Simulation summary

DFT-r2SCAN run on Fe₂VS₄ in Cm finished: ΘCW = -1260 K
DFT-r2SCAN run on Rb₃Cd₂PdF₉ in P-3m1 finished: ΘCW = -67 K